Ta₄Nb₂Mo₃W₃ [I4/mmm, No. 139] by PBEsol -> cell volume V (24 atoms) 393.6 Å³
Ta₂Si₃C₂Ge₃ [R3m, No. 160] by PBE -> cell volume V (hexagonal axes) 484.2 Å³, number of atoms in the cell 30
AlTaO₄ [P4̄2₁m, No. 113] by r2SCAN -> cell volume V 123.7 Å³, number of atoms in the cell 12, volume per atom 10.31 Å³
ZrTi2Se3H3I3 [Cm] by rVV10 -> cell volume V (Z = 2) 477.9 Å³